Computed values

r2SCAN+rVV10 predicts that orthorhombic cadmium diarsenide (CdAs<sub>2</sub>) (Pna2<sub>1</sub>) has a vibrational entropy S<sub>vib</sub> at T = 50 K of 19.2 J/(mol K), a vibrational entropy S<sub>vib</sub> at T = 100 K of 46.5 J/(mol K), a vibrational entropy S<sub>vib</sub> at T = 200 K of 87.9 J/(mol K), a vibrational entropy S<sub>vib</sub> at T = 298 K of 115.5 J/(mol K), a vibrational entropy S<sub>vib</sub> at T = 600 K of 166.2 J/(mol K) and a vibrational entropy S<sub>vib</sub> at T = 1000 K of 204.3 J/(mol K).
r2SCAN+rVV10, harmonic predicts that rhombohedral NaAgI<sub>2</sub> (R-3m) (element: Ag) has an upper bound over lower bound of the lowest forbidden phonon frequency range (DFT-r2SCAN, 1 if there is none) of 1.31, a r2SCAN ZPE of 15.0 meV atom⁻¹, a DFT (r2SCAN) vibrational entropy at T = 298 K of 208.0 J/(mol K), a centroid of the Ag-projected phonon DOS calculated with r2SCAN of 53 1/cm, a mean force constant of Ag (r2SCAN) of 21 N/m and a 1D u<sub>rms</sub>(Ag) at 0 K (r2SCAN) of 0.0587 Å.
PBEsol+DMFT gives the (100) tetragonal NbSiSb surface (P4/nmm) (3.6 Å thick layer) a γ<sub>el</sub> of 10.983 mJ/(mol K²).
DFT (r2SCAN) predicts that Ca3La (P4/nmm) has an energy above the hull (EAH) of 9 meV atom⁻¹, a cohesive energy of 2.54 eV per atom, a Fermi-level density of states of 1.06 per eV per atom, an unrenormalised electronic heat capacity coefficient of 10.00 mJ/(mol K²) and a density ρ of 2.56 g/cm3.
PBEsol+DMFT gives hexagonal TaFeB (P-62m) a γ<sub>el</sub> of 5.733 mJ/(mol K²).
DFT (r2SCAN) gives NiGaSi (P4/nmm) an energy above the hull (EAH) of 0.0 meV atom⁻¹, a cohesive energy of 4.43 eV per atom, a Fermi-level density of states of 0.30 per eV per atom, an unrenormalised electronic heat capacity coefficient of 2.10 mJ/(mol K²) and a density ρ of 6.28 g/cm3.
DFT (r2SCAN) predicts that orthorhombic Ru<sub>5</sub>PtAl<sub>6</sub> (Immm) has an energy above the hull (EAH) of 4 meV atom⁻¹, a cohesive energy of 5.73 eV per atom, a Fermi-level density of states of 0.64 per eV per atom, an unrenormalised electronic heat capacity coefficient of 18.0 mJ/(mol K²), a density ρ of 8.94 g/cm3 and an E<sub>form</sub> (SOC) of -0.831 eV per atom.
r2SCAN+rVV10 gives amorphous Al47Si33Hf20 oxide (remark: a learned potential made the glass) a vibrational entropy at 300 K of 1.80 k_B per atom and a vibrational zero-point energy of 90.7 meV atom⁻¹.
r2SCAN+rVV10 gives monoclinic BiSn<sub>3</sub>Se<sub>6</sub> (P2<sub>1</sub>/m) an energy above the hull (EAH) of 42 meV atom⁻¹, a cohesive energy of 3.33 eV per atom, a Fermi-level density of states of 0.23 per eV per atom, an unrenormalised electronic heat capacity coefficient of 5.4 mJ/(mol K²), a density ρ of 6.25 g/cm3 and an E<sub>form</sub> (SOC) of -0.379 eV per atom.
DFT (r2SCAN) gives Ni5SnSi (P4/mmm) an energy above the hull (EAH) of 54 meV atom⁻¹, a cohesive energy of 4.73 eV per atom, a Fermi-level density of states of 0.18 per eV per atom, an unrenormalised electronic heat capacity coefficient of 2.94 mJ/(mol K²), a density ρ of 8.46 g/cm3 and an E<sub>form</sub> (SOC) of -0.271 eV per atom.
r2SCAN+rVV10 predicts that orthorhombic Ba<sub>4</sub>Gd<sub>2</sub>Cd<sub>3</sub>S<sub>10</sub> (Cmc2<sub>1</sub>) has an isochoric heat capacity C<sub>V</sub> at T = 50 K of 167 J/(mol K), an isochoric heat capacity C<sub>V</sub> at T = 100 K of 312 J/(mol K), an isochoric heat capacity C<sub>V</sub> at T = 200 K of 418 J/(mol K), an isochoric heat capacity C<sub>V</sub> at T = 298 K of 446 J/(mol K), an isochoric heat capacity C<sub>V</sub> at T = 600 K of 467 J/(mol K) and an isochoric heat capacity C<sub>V</sub> at T = 1000 K of 471 J/(mol K).
DFT (r2SCAN) predicts that rhombohedral Ca<sub>2</sub>Cu<sub>15</sub>Ga<sub>2</sub> (R-3m) has an energy above the hull (EAH) of 37 meV atom⁻¹, a cohesive energy of 3.69 eV per atom, a Fermi-level density of states of 0.38 per eV per atom, an unrenormalised electronic heat capacity coefficient of 16.9 mJ/(mol K²) and a density ρ of 7.40 g/cm3.
DFT (r2SCAN) gives cubic HfMoZn<sub>4</sub> (F-43m) an energy above the hull (EAH) of 0.0 meV atom⁻¹, a cohesive energy of 3.18 eV per atom, a Fermi-level density of states of 0.41 per eV per atom, an unrenormalised electronic heat capacity coefficient of 5.76 mJ/(mol K²), a density ρ of 10.07 g/cm3 and an E<sub>form</sub> (SOC) of -0.205 eV per atom.
PBEsol+DMFT gives orthorhombic TiCoCuAl (Pmm2) a γ<sub>el</sub> of 9.532 mJ/(mol K²).
DFT (r2SCAN) gives cubic WRh<sub>7</sub> (Fm-3m) an energy above the hull (EAH) of 54 meV atom⁻¹, a cohesive energy of 5.87 eV per atom, a Fermi-level density of states of 0.87 per eV per atom, an unrenormalised electronic heat capacity coefficient of 16.48 mJ/(mol K²), a density ρ of 13.49 g/cm3 and an E<sub>form</sub> (SOC) of -0.106 eV per atom.
r2SCAN, harmonic, at constant volume predicts that Cd3Sb2O8 (I41/a) has a constant-volume heat capacity at 298 K (r2SCAN, harmonic approximation) of 255 J/(mol K).
r2SCAN+rVV10 predicts that tetragonal RbTlAg<sub>2</sub>Cl<sub>5</sub> (P4/mmm) has an energy above the hull (EAH) of 45 meV atom⁻¹, a cohesive energy of 2.94 eV per atom, a Fermi-level density of states of 0.21 per eV per atom, an unrenormalised electronic heat capacity coefficient of 4.41 mJ/(mol K²), a density ρ of 4.64 g/cm3 and an E<sub>form</sub> (SOC) of -1.129 eV per atom.
PBEsol+DMFT gives tetragonal TiMoCo<sub>4</sub>Ag<sub>2</sub> (P-4m2) a γ<sub>el</sub> of 8.240 mJ/(mol K²).
DFT (r2SCAN) gives monoclinic AgMnS<sub>2</sub> (Cm) an energy above the hull (EAH) of 27 meV atom⁻¹, a cohesive energy of 3.60 eV per atom, a Fermi-level density of states of 0.26 per eV per atom, an unrenormalised electronic heat capacity coefficient of 2.48 mJ/(mol K²) and a density ρ of 5.04 g/cm3.
r2SCAN+rVV10 predicts that orthorhombic K<sub>2</sub>CuP (Cmcm) has an isochoric heat capacity C<sub>V</sub> at T = 50 K of 39.6 J/(mol K), an isochoric heat capacity C<sub>V</sub> at T = 100 K of 70.4 J/(mol K), an isochoric heat capacity C<sub>V</sub> at T = 200 K of 89.2 J/(mol K), an isochoric heat capacity C<sub>V</sub> at T = 298 K of 94.8 J/(mol K), an isochoric heat capacity C<sub>V</sub> at T = 600 K of 98.4 J/(mol K) and an isochoric heat capacity C<sub>V</sub> at T = 1000 K of 99.2 J/(mol K).
PBEsol+DMFT predicts that orthorhombic ordered NiS<sub>0.5</sub>Se<sub>0.5</sub> (Cmmm) has a γ<sub>el</sub> of 8.036 mJ/(mol K²).
In experiments on Nb2AlC (P63/mmc), the Sommerfeld coefficient is 6 mJ/(mol K²) (MAX phase, low-temperature heat capacity). PBEsol+DMFT gives 211 MAX phase Nb<sub>2</sub>AlC a γ<sub>el</sub> of 4.372 mJ/(mol K²).
PBEsol+DMFT gives tetragonal Co<sub>9</sub>ZnGa<sub>2</sub> (P4/mmm) a γ<sub>el</sub> of 159.6 mJ/(mol K²).
DFT (r2SCAN) gives LaNiSnSi (Cmcm) an energy above the hull (EAH) of 2 meV atom⁻¹, a cohesive energy of 4.89 eV per atom, a Fermi-level density of states of 0.42 per eV per atom, an unrenormalised electronic heat capacity coefficient of 3.92 mJ/(mol K²), a density ρ of 6.87 g/cm3 and an E<sub>form</sub> (SOC) of -0.768 eV per atom.